When Cu2ZnSiTe4 (I-4) is calculated with DD-RSH-CAM with spin-orbit coupling, the calculated excess of the smallest direct bandgap over the fundamental bandgap at the DD-RSH-CAM level is 0.22 eV.
We ran DD-RSH-CAM with spin-orbit coupling on As2 Ba1 S4 (No. 9) and found that its calculated excess of the smallest direct bandgap over the fundamental bandgap at the DD-RSH-CAM level is 0.08 eV.
We ran DD-RSH-CAM with spin-orbit coupling on Ca1 Te4 Y2 (No. 166) and found that its calculated excess of the smallest direct bandgap over the fundamental bandgap at the DD-RSH-CAM level is 0.81 eV.
We ran DD-RSH-CAM with spin-orbit coupling on Ga2 Ge1 O8 Si1 Sr1 (No. 14) and found that its calculated excess of the smallest direct bandgap over the fundamental bandgap at the DD-RSH-CAM level is 0.00 eV.
When Ba1 In1 Li1 Mg1 Se4 (No. 82) is calculated with DD-RSH-CAM with spin-orbit coupling, the calculated excess of the smallest direct bandgap over the fundamental bandgap at the DD-RSH-CAM level is 0.00 eV.
We ran DD-RSH-CAM on diopside (CaMgSi2O6) and found that its calculated excess of the smallest direct bandgap over the fundamental bandgap at the DD-RSH-CAM level is 0.00 eV.
When K4CdAs2 (R-3m) is calculated with DD-RSH-CAM with spin-orbit coupling, the calculated excess of the smallest direct bandgap over the fundamental bandgap at the DD-RSH-CAM level is 0.02 eV.